BiAlPAs (Cc) by GGA-PBEsol → mean distance between the bismuth site and the 4 closest atoms 2.813 Å